DFT results

Within HSE06, a Be_B center in BFN2Sr2 (Pnma) is found to have a (0/−1) acceptor level above the valence band of 0.95 eV and a (0/−1) acceptor level below the conduction band of 2.79 eV. The C_Al-La_Al complex in alpha-alumina (R-3c) was studied in PBE0, where its (+2/+1) double donor level above the valence band equals 1.49 eV, its (+1/0) donor level above the valence band equals 4.90 eV, its (0/−1) acceptor level above the valence band equals 5.51 eV and its (−1/−2) double acceptor level above the valence band equals 6.20 eV. A H_i center in LiNbO3-type zinc metagermanate was studied in HSE06, where its (+1/0) donor level above the valence band equals 3.67 eV and its (+1/0) donor level below the conduction band equals 0.01 eV. N on O's site in KGeO(PO4) (Pna21) (site 4a at 0.11 0.81 0.53) was studied in HSE06, where its (0/−1) acceptor level above the valence band equals 2.41 eV and its (0/−1) acceptor level below the conduction band equals 3.23 eV. Within HSE06, a Cl_O center in CdMg5O6 (C2/m) (site 8j at 0.24 0.18 0.24) is found to have a (+1/0) donor level above the valence band of 4.53 eV and a (+1/0) donor level below the conduction band of 0.03 eV. Within r²SCAN+rVV10 with HSE06 band edges, a Se_As center in monoclinic silicon arsenide (site 4i at 0.04 0 0.32) is found to have a (+1/−1) transition level above the valence band of 1.09 eV and a (+1/−1) transition level below the conduction band of 0.43 eV. The La_Hf-Ta_Hf complex in polar orthorhombic hafnium oxide (Pca21) was studied in HSE06 (remark: the host may rearrange around La_Hf–Ta_Hf(+2)), where its (+2/+1) double donor level above the valence band equals 0.46 eV and its (+2/+1) double donor level below the conduction band equals 5.62 eV. Within r²SCAN with HSE06 band edges, a H_i center in Bi2GeO5 (Cmc21) is found to have a (+1/−1) transition level above the valence band of 3.03 eV and a (+1/−1) transition level below the conduction band of 0.73 eV.